According to HSE06 with spin–orbit coupling, electron carriers in TaSiAs in P4/nmm has a Seebeck coefficient S at T = 900 K and doping concentration 1e+18 cm⁻³ of 0 μV/K, a Seebeck coefficient S at T = 900 K and doping concentration 1e+19 cm⁻³ of 0 μV/K, a Seebeck coefficient S at T = 900 K and doping concentration 1e+20 cm⁻³ of -1 μV/K and a Seebeck coefficient S at T = 900 K and doping concentration 1e+21 cm⁻³ of -12 μV/K.
According to r2SCAN with spin–orbit coupling, p-type transport in paralaurionite (Pb(OH)Cl) has a Seebeck coefficient S at T = 900 K and doping concentration 1e+18 cm⁻³ of 727 μV/K, a Seebeck coefficient S at T = 900 K and doping concentration 1e+19 cm⁻³ of 529 μV/K, a Seebeck coefficient S at T = 900 K and doping concentration 1e+20 cm⁻³ of 331 μV/K and a Seebeck coefficient S at T = 900 K and doping concentration 1e+21 cm⁻³ of 143 μV/K.
At the HSE06 with spin–orbit coupling level, p-type transport in La2Hf2O5S2 in I4/mmm shows a Seebeck coefficient S at T = 900 K and doping concentration 1e+18 cm⁻³ of 674 μV/K, a Seebeck coefficient S at T = 900 K and doping concentration 1e+19 cm⁻³ of 476 μV/K, a Seebeck coefficient S at T = 900 K and doping concentration 1e+20 cm⁻³ of 285 μV/K and a Seebeck coefficient S at T = 900 K and doping concentration 1e+21 cm⁻³ of 139 μV/K.
At the HSE06 with spin–orbit coupling level, p-type transport in BaCaSn in Pnma shows a Seebeck coefficient S at T = 900 K and doping concentration 1e+18 cm⁻³ of -153 μV/K, a Seebeck coefficient S at T = 900 K and doping concentration 1e+19 cm⁻³ of 260 μV/K, a Seebeck coefficient S at T = 900 K and doping concentration 1e+20 cm⁻³ of 287 μV/K and a Seebeck coefficient S at T = 900 K and doping concentration 1e+21 cm⁻³ of 120 μV/K.
According to r2SCAN with spin–orbit coupling, electron carriers in In4As3P in P-43m (remark: The undoped crystal's own electrons and holes change the coefficient by 10 μV/K or more up to 10¹⁸ per cm³ at 900 K, and the second set's often at heavier doping and lower temperature too. Those values hang on the gap, and on giving electrons and holes the same relaxation time. r2SCAN usually makes a gap too narrow. HSE06 gives these bands a gap of 0.57 eV) has a Seebeck coefficient S at T = 900 K and doping concentration 1e+18 cm⁻³ of -144 μV/K and a Seebeck coefficient S at T = 900 K and doping concentration 1e+19 cm⁻³ of -102 μV/K.
At the HSE06 with spin–orbit coupling level, holes in Cs2NaAsO4 in P21/m (remark: The holes are so heavy that they may hop rather than move in bands, which the calculation assumes) shows a Seebeck coefficient S at T = 900 K and doping concentration 1e+18 cm⁻³ of 881 μV/K, a Seebeck coefficient S at T = 900 K and doping concentration 1e+19 cm⁻³ of 683 μV/K, a Seebeck coefficient S at T = 900 K and doping concentration 1e+20 cm⁻³ of 485 μV/K and a Seebeck coefficient S at T = 900 K and doping concentration 1e+21 cm⁻³ of 287 μV/K.
At the r2SCAN with spin–orbit coupling level, electrons in rock-salt CdS in Fm-3m (remark: The undoped crystal's own electrons and holes change the coefficient by 10 μV/K or more up to 10¹⁸ per cm³ at 600 K and up to 10¹⁹ at 900 K, and the second set's often at heavier doping and lower temperature too. Those values hang on the gap, and on giving electrons and holes the same relaxation time. r2SCAN usually makes a gap too narrow. HSE06 gives these bands a gap of 1.23 eV) shows a Seebeck coefficient S at T = 900 K and doping concentration 1e+18 cm⁻³ of -165 μV/K, a Seebeck coefficient S at T = 900 K and doping concentration 1e+19 cm⁻³ of -315 μV/K and a Seebeck coefficient S at T = 900 K and doping concentration 1e+20 cm⁻³ of -168 μV/K.
At the r2SCAN with spin–orbit coupling level, electron carriers in Ca2BiGaO6 in P2_1/c shows a Seebeck coefficient S at T = 900 K and doping concentration 1e+18 cm⁻³ of -580 μV/K, a Seebeck coefficient S at T = 900 K and doping concentration 1e+19 cm⁻³ of -383 μV/K, a Seebeck coefficient S at T = 900 K and doping concentration 1e+20 cm⁻³ of -196 μV/K and a Seebeck coefficient S at T = 900 K and doping concentration 1e+21 cm⁻³ of -66 μV/K.
According to HSE06 with spin–orbit coupling, electron carriers in Ba2OSe in P4/nmm has a Seebeck coefficient S at T = 900 K and doping concentration 1e+18 cm⁻³ of -549 μV/K, a Seebeck coefficient S at T = 900 K and doping concentration 1e+19 cm⁻³ of -353 μV/K and a Seebeck coefficient S at T = 900 K and doping concentration 1e+20 cm⁻³ of -168 μV/K.
According to r2SCAN with spin–orbit coupling, electron carriers in BaTi2O5 in C2 has a Seebeck coefficient S at T = 900 K and doping concentration 1e+18 cm⁻³ of -674 μV/K, a Seebeck coefficient S at T = 900 K and doping concentration 1e+19 cm⁻³ of -476 μV/K, a Seebeck coefficient S at T = 900 K and doping concentration 1e+20 cm⁻³ of -281 μV/K and a Seebeck coefficient S at T = 900 K and doping concentration 1e+21 cm⁻³ of -110 μV/K.
At the r2SCAN with spin–orbit coupling level, p-type transport in HgCdS2 in Pna2_1 (remark: The undoped crystal's own electrons and holes change the coefficient by 10 μV/K or more up to 10¹⁹ per cm³ at 900 K, and the second set's often at heavier doping and lower temperature too. Those values hang on the gap, and on giving electrons and holes the same relaxation time. r2SCAN usually makes a gap too narrow. HSE06 gives these bands a gap of 1.33 eV) shows a Seebeck coefficient S at T = 900 K and doping concentration 1e+18 cm⁻³ of 129 μV/K, a Seebeck coefficient S at T = 900 K and doping concentration 1e+19 cm⁻³ of 507 μV/K, a Seebeck coefficient S at T = 900 K and doping concentration 1e+20 cm⁻³ of 324 μV/K and a Seebeck coefficient S at T = 900 K and doping concentration 1e+21 cm⁻³ of 143 μV/K.
At the HSE06 with spin–orbit coupling level, p-type transport in Ga2TeSe2 in I4_1md shows a Seebeck coefficient S at T = 900 K and doping concentration 1e+18 cm⁻³ of 653 μV/K, a Seebeck coefficient S at T = 900 K and doping concentration 1e+19 cm⁻³ of 456 μV/K, a Seebeck coefficient S at T = 900 K and doping concentration 1e+20 cm⁻³ of 271 μV/K and a Seebeck coefficient S at T = 900 K and doping concentration 1e+21 cm⁻³ of 127 μV/K.
According to HSE06 with spin–orbit coupling, electron carriers in NaPd3Si2 in Imm2 has a Seebeck coefficient S at T = 900 K and doping concentration 1e+18 cm⁻³ of -16 μV/K, a Seebeck coefficient S at T = 900 K and doping concentration 1e+19 cm⁻³ of -16 μV/K, a Seebeck coefficient S at T = 900 K and doping concentration 1e+20 cm⁻³ of -16 μV/K and a Seebeck coefficient S at T = 900 K and doping concentration 1e+21 cm⁻³ of -13 μV/K.
According to r2SCAN with spin–orbit coupling, p-type transport in HfZrSeS5 in Pm (remark: The undoped crystal's own electrons and holes change the coefficient by 10 μV/K or more up to 10¹⁸ per cm³ at 900 K, and the second set's often at heavier doping and lower temperature too. Those values hang on the gap, and on giving electrons and holes the same relaxation time. r2SCAN usually makes a gap too narrow. HSE06 gives these bands a gap of 1.76 eV) has a Seebeck coefficient S at T = 900 K and doping concentration 1e+18 cm⁻³ of 675 μV/K, a Seebeck coefficient S at T = 900 K and doping concentration 1e+19 cm⁻³ of 518 μV/K, a Seebeck coefficient S at T = 900 K and doping concentration 1e+20 cm⁻³ of 321 μV/K and a Seebeck coefficient S at T = 900 K and doping concentration 1e+21 cm⁻³ of 139 μV/K.
At the r2SCAN with spin–orbit coupling level, p-type transport in TbSF in P4/nmm shows a Seebeck coefficient S at T = 900 K and doping concentration 1e+18 cm⁻³ of 702 μV/K, a Seebeck coefficient S at T = 900 K and doping concentration 1e+19 cm⁻³ of 504 μV/K, a Seebeck coefficient S at T = 900 K and doping concentration 1e+20 cm⁻³ of 313 μV/K and a Seebeck coefficient S at T = 900 K and doping concentration 1e+21 cm⁻³ of 159 μV/K.
At the HSE06 with spin–orbit coupling level, electrons in SnSe5 in C2/m shows a Seebeck coefficient S at T = 900 K and doping concentration 1e+18 cm⁻³ of -366 μV/K, a Seebeck coefficient S at T = 900 K and doping concentration 1e+19 cm⁻³ of -392 μV/K, a Seebeck coefficient S at T = 900 K and doping concentration 1e+20 cm⁻³ of -217 μV/K and a Seebeck coefficient S at T = 900 K and doping concentration 1e+21 cm⁻³ of -78 μV/K.
At the r2SCAN with spin–orbit coupling level, electron carriers in CaCuScTe2Se in Cmcm (remark: The undoped crystal's own electrons and holes change the coefficient by 10 μV/K or more up to 10¹⁸ per cm³ at 600 K and up to 10¹⁹ at 900 K, and the second set's often at heavier doping and lower temperature too. Those values, of which some even have their sign reversed, hang on the gap, and on giving electrons and holes the same relaxation time. r2SCAN usually makes a gap too narrow. HSE06 gives these bands a gap of 0.84 eV) shows a Seebeck coefficient S at T = 900 K and doping concentration 1e+19 cm⁻³ of -243 μV/K, a Seebeck coefficient S at T = 900 K and doping concentration 1e+20 cm⁻³ of -229 μV/K and a Seebeck coefficient S at T = 900 K and doping concentration 1e+21 cm⁻³ of -89 μV/K.
At the HSE06 with spin–orbit coupling level, electron carriers in anti-Ruddlesden-Popper Sr4Sb2O shows a Seebeck coefficient S at T = 900 K and doping concentration 1e+18 cm⁻³ of -490 μV/K, a Seebeck coefficient S at T = 900 K and doping concentration 1e+19 cm⁻³ of -295 μV/K and a Seebeck coefficient S at T = 900 K and doping concentration 1e+20 cm⁻³ of -132 μV/K.
At the r2SCAN with spin–orbit coupling level, p-type transport in YCl3 in C2/m shows a Seebeck coefficient S at T = 900 K and doping concentration 1e+18 cm⁻³ of 782 μV/K, a Seebeck coefficient S at T = 900 K and doping concentration 1e+19 cm⁻³ of 584 μV/K, a Seebeck coefficient S at T = 900 K and doping concentration 1e+20 cm⁻³ of 387 μV/K and a Seebeck coefficient S at T = 900 K and doping concentration 1e+21 cm⁻³ of 198 μV/K.
At the r2SCAN with spin–orbit coupling level, electron carriers in CaAgAs in P-62m (remark: The undoped crystal's own electrons and holes change the coefficient by 10 μV/K or more up to 10¹⁸ per cm³ at 300 K, up to 10¹⁹ at 600 K and up to 10¹⁹ at 900 K, and the second set's often at heavier doping and lower temperature too. Those values, of which some even have their sign reversed, hang on the gap, and on giving electrons and holes the same relaxation time. r2SCAN usually makes a gap too narrow. HSE06 gives these bands a gap of 0.07 eV) shows a Seebeck coefficient S at T = 900 K and doping concentration 1e+18 cm⁻³ of 22 μV/K, a Seebeck coefficient S at T = 900 K and doping concentration 1e+19 cm⁻³ of -22 μV/K and a Seebeck coefficient S at T = 900 K and doping concentration 1e+20 cm⁻³ of -90 μV/K.
At the r2SCAN with spin–orbit coupling level, electrons in K2NaBP2 in C2/m shows a Seebeck coefficient S at T = 900 K and doping concentration 1e+18 cm⁻³ of -739 μV/K, a Seebeck coefficient S at T = 900 K and doping concentration 1e+19 cm⁻³ of -541 μV/K, a Seebeck coefficient S at T = 900 K and doping concentration 1e+20 cm⁻³ of -343 μV/K and a Seebeck coefficient S at T = 900 K and doping concentration 1e+21 cm⁻³ of -152 μV/K.
According to r2SCAN with spin–orbit coupling, electrons in Hg(NO3)(OH) in P21/c has a Seebeck coefficient S at T = 900 K and doping concentration 1e+18 cm⁻³ of -590 μV/K, a Seebeck coefficient S at T = 900 K and doping concentration 1e+19 cm⁻³ of -392 μV/K, a Seebeck coefficient S at T = 900 K and doping concentration 1e+20 cm⁻³ of -204 μV/K and a Seebeck coefficient S at T = 900 K and doping concentration 1e+21 cm⁻³ of -61 μV/K.
At the r2SCAN with spin–orbit coupling level, electron carriers in ErB2C2 in P4/mbm (remark: The undoped crystal's own electrons and holes change the coefficient by 10 μV/K or more up to 10²⁰ per cm³ at 300 K, up to 10²¹ at 600 K and up to 10²¹ at 900 K, and the second set's often at heavier doping and lower temperature too. Those values hang on the overlap, and on giving electrons and holes the same relaxation time. r2SCAN can close a real gap. In the DFT code and without spin-orbit coupling, HSE06 gives these bands no gap) shows a Seebeck coefficient S at T = 900 K and doping concentration 1e+18 cm⁻³ of -13 μV/K, a Seebeck coefficient S at T = 900 K and doping concentration 1e+19 cm⁻³ of -13 μV/K, a Seebeck coefficient S at T = 900 K and doping concentration 1e+20 cm⁻³ of -13 μV/K and a Seebeck coefficient S at T = 900 K and doping concentration 1e+21 cm⁻³ of -12 μV/K.
According to r2SCAN with spin–orbit coupling, p-type transport in AlPO4 in P2_1 has a Seebeck coefficient S at T = 900 K and doping concentration 1e+18 cm⁻³ of 826 μV/K, a Seebeck coefficient S at T = 900 K and doping concentration 1e+19 cm⁻³ of 628 μV/K, a Seebeck coefficient S at T = 900 K and doping concentration 1e+20 cm⁻³ of 430 μV/K and a Seebeck coefficient S at T = 900 K and doping concentration 1e+21 cm⁻³ of 233 μV/K.
At the HSE06 with spin–orbit coupling level, p-type transport in Mg3HgSe4 in Pmn2_1 shows a Seebeck coefficient S at T = 900 K and doping concentration 1e+18 cm⁻³ of 714 μV/K, a Seebeck coefficient S at T = 900 K and doping concentration 1e+19 cm⁻³ of 516 μV/K, a Seebeck coefficient S at T = 900 K and doping concentration 1e+20 cm⁻³ of 320 μV/K and a Seebeck coefficient S at T = 900 K and doping concentration 1e+21 cm⁻³ of 139 μV/K.
At the r2SCAN with spin–orbit coupling level, electron carriers in Zn2PtO4 in P4_322 shows a Seebeck coefficient S at T = 900 K and doping concentration 1e+18 cm⁻³ of -720 μV/K, a Seebeck coefficient S at T = 900 K and doping concentration 1e+19 cm⁻³ of -521 μV/K, a Seebeck coefficient S at T = 900 K and doping concentration 1e+20 cm⁻³ of -325 μV/K and a Seebeck coefficient S at T = 900 K and doping concentration 1e+21 cm⁻³ of -141 μV/K.
At the HSE06 with spin–orbit coupling level, p-type transport in Ag2Al2GeO6 in C2/m shows a Seebeck coefficient S at T = 900 K and doping concentration 1e+18 cm⁻³ of 757 μV/K, a Seebeck coefficient S at T = 900 K and doping concentration 1e+19 cm⁻³ of 558 μV/K, a Seebeck coefficient S at T = 900 K and doping concentration 1e+20 cm⁻³ of 360 μV/K and a Seebeck coefficient S at T = 900 K and doping concentration 1e+21 cm⁻³ of 164 μV/K.
According to HSE06 with spin–orbit coupling, holes in HgAsP in R3m has a Seebeck coefficient S at T = 900 K and doping concentration 1e+18 cm⁻³ of 28 μV/K, a Seebeck coefficient S at T = 900 K and doping concentration 1e+19 cm⁻³ of 408 μV/K, a Seebeck coefficient S at T = 900 K and doping concentration 1e+20 cm⁻³ of 248 μV/K and a Seebeck coefficient S at T = 900 K and doping concentration 1e+21 cm⁻³ of 100 μV/K.
At the HSE06 with spin–orbit coupling level, electron carriers in AgHfF5 in Immm shows a Seebeck coefficient S at T = 900 K and doping concentration 1e+18 cm⁻³ of -578 μV/K, a Seebeck coefficient S at T = 900 K and doping concentration 1e+19 cm⁻³ of -381 μV/K and a Seebeck coefficient S at T = 900 K and doping concentration 1e+20 cm⁻³ of -193 μV/K.
According to r2SCAN with spin–orbit coupling, electron carriers in La2HfN2Se2 in I4/mmm (remark: The undoped crystal's own electrons and holes change the coefficient by 10 μV/K or more up to 10¹⁸ per cm³ at 900 K, and the second set's often at heavier doping and lower temperature too. Those values hang on the gap, and on giving electrons and holes the same relaxation time. r2SCAN usually makes a gap too narrow. HSE06 gives these bands a gap of 1.59 eV) has a Seebeck coefficient S at T = 900 K and doping concentration 1e+18 cm⁻³ of -591 μV/K, a Seebeck coefficient S at T = 900 K and doping concentration 1e+19 cm⁻³ of -409 μV/K, a Seebeck coefficient S at T = 900 K and doping concentration 1e+20 cm⁻³ of -221 μV/K and a Seebeck coefficient S at T = 900 K and doping concentration 1e+21 cm⁻³ of -103 μV/K.
According to r2SCAN with spin–orbit coupling, electrons in Cs2RbYF6 in Fm-3m has a Seebeck coefficient S at T = 900 K and doping concentration 1e+18 cm⁻³ of -543 μV/K, a Seebeck coefficient S at T = 900 K and doping concentration 1e+19 cm⁻³ of -346 μV/K and a Seebeck coefficient S at T = 900 K and doping concentration 1e+20 cm⁻³ of -163 μV/K.
According to HSE06 with spin–orbit coupling, electron carriers in cubic antiperovskite Sr3SnO has a Seebeck coefficient S at T = 900 K and doping concentration 1e+18 cm⁻³ of -4 μV/K, a Seebeck coefficient S at T = 900 K and doping concentration 1e+19 cm⁻³ of -61 μV/K and a Seebeck coefficient S at T = 900 K and doping concentration 1e+20 cm⁻³ of -119 μV/K.